Calculations on triclinic K2Co(SeO4)2·2H2O [P-1, no. 2] with r²SCAN+U yield an rms displacement of O along the a axis at 298 K of 0.130 angstrom, a root-mean-square displacement of oxygen atoms along b at 298 K of 0.138 angstrom and a u_rms of O along c at 298 K of 0.147 angstrom.